Calculated properties

Task: estimate the r2SCAN meta-GGA result for Sr2Zn6Sn3 in P-62m, No. 189.
Answer: reflectivity for light of wavelength 450 nm 60 %, reflectivity for light of wavelength 550 nm 57 %, reflectivity for light of wavelength 633 nm 50 % and reflectivity for light of wavelength 650 nm 49 %